Calculated properties

Calculations on Hf6SnC (R-3) with r2SCAN meta-GGA yield a formation energy per atom of -0.37 eV/atom.
With OFR2, we obtain for tetragonal SrRuGe3 (I4mm) a formation energy per atom of -0.42 eV/atom.
Calculations on trigonal RbAgNiCl6 (P312) with r2SCAN+U+rVV10 yield a formation energy per atom of -0.97 eV/atom.
With r2SCAN meta-GGA, we obtain for tetragonal Zr3Pd5 (P4/mmm) a formation energy per atom of -0.76 eV/atom.
Calculations on orthorhombic Ag2CdPbS2Se2 (Fmm2) with DFT-LDA (remark: doubtful: it includes the strain energy of another functional's geometry) yield a formation energy per atom of -0.20 eV/atom.
Calculations on vysotskite (PdS) with OFR2 yield a formation energy per atom of -0.44 eV/atom. Measurements on it find a formation enthalpy of -0.389 eV/atom.
With r2SCAN meta-GGA, we obtain for trigonal Li6Ce2UN6 (P-31m) a formation energy per atom of -1.16 eV/atom.
Calculations on ZnCN2 (I-42d) with r2SCAN meta-GGA yield a formation energy per atom of -0.15 eV/atom.